DFT results

crystal; space group; theory; conventional cell volume [Å³]; number of formula units Z
tetragonal TaNbC2; P4/mmm, tetragonal; r2SCAN; 44.77; 1